Computed values

Mg2Si5N8 (Cc); DFT-HSE06; conventional cell volume (60 atoms): 672.0 Å³
YB₃C₃ (Cmme); DFT-r2SCAN; unit-cell volume: 296.2 Å³; number of formula units Z: 4
NbWS3Se (P3m1); GFN1-xTB (tight binding); cell volume V: 102.1 Å³; number of atoms in the cell: 6
TiPtRu2 (P21/m); DFT-PBEsol; conventional cell volume: 113.0 Å³; number of atoms in the cell: 8
HfZr₂NbN₄ (I4/mmm); DFT-PBEsol; unit cell volume: 181.9 Å³; number of atoms in the cell: 16
ilmenite-type LN; HISS; unit-cell volume (hexagonal axes): 330.8 Å³; number of atoms in the cell: 30
rock salt scandium phosphide (Fm3̄m); HISS; conventional cell volume: 149.5 Å³; number of atoms in the cell: 8
Mg₄ZnS₂TeSe₂ (Cm); DFT-PBEsol; unit cell volume: 500.8 Å³; number of formula units Z: 2
palladium trichloride (PdCl₃) (C2/c); DFT-r2SCAN; unit cell volume (32 atoms): 740.2 Å³
SrZn₅ (P6/mmm); SevenNet-l3i5 (machine-learned potential); cell volume: 115.5 Å³; number of formula units Z: 1
AlPSiS (P3m1); HSE06+D3; unit cell volume: 86.03 Å³; number of atoms in the cell: 4
Ga₄PAsSb₂ (I4̄); DFT-PBEsol; cell volume V: 394.4 Å³; number of atoms in the cell: 16